BiSnTi6 [Pm-3] was studied in DFT (r2SCAN), where its total magnetic moment per formula unit equals 6.15 μ_B.
Within DFT (r2SCAN), CoFe3Sb4 [P-3m1] is found to have a total spin moment per formula unit of 0.00 μB.
Within DFT (PBEsol), half-Heusler BiPdCe (remark: other calculations of this phase find no net moment) is found to have a magnetic moment per formula unit of 0.99 μB.
TiCoYI7 [C2/m] was studied in r2SCAN+U+rVV10 (remark: the magnetic order is undecided), where its total magnetic moment per formula unit equals 0.00 μB.
TiTaPt2 [P4/mmm] was studied in DFT (r2SCAN), where its magnetic moment per formula unit equals 0.70 μB.
Within DFT (PBE), Fe2LaSrO6 [R32] is found to have a magnetic moment of 6.57 μB per formula unit.
RuMnAs [Pnma] was studied in DFT (r2SCAN), where its magnetic moment equals 0.00 μB/formula unit.
Fe7Co [Im-3m] was studied in DFT (r2SCAN), where its magnetic moment equals 20.06 μB/formula unit.
Within DFT-LDA, V3TiO8 [P2/m] (remark: another spin order may be lower) is found to have a magnetic moment of 2.86 μB/formula unit.
Hg3GeTe5 [C2221] was studied in r2SCAN+rVV10, where its total magnetic moment equals 0.00 μB/formula unit.
Within DFT (r2SCAN), Ta5Si4 [P2_1/c] is found to have a net moment per formula unit of 0.00 μB.
Ca2Rb2O3 [P2_1/c] was studied in hybrid DFT (HSE06), where its M_tot equals 0.00 μB per formula unit.
NiCo [Imma] was studied in DFT-LDA (remark: another spin order may be lower), where its total magnetic moment equals 2.22 μB per formula unit.
hexagonal YSF was studied in DFT (r2SCAN), where its net moment per formula unit equals 0.00 μB.
Sr2FeOsO6 [Fm-3m] was studied in r2SCAN+U, where its M_tot equals 0.00 μB per formula unit.
Within DFT (r2SCAN), LaO4 [Pcca] (remark: the magnetic order is undecided) is found to have a magnetic moment of 1.0 μB/formula unit.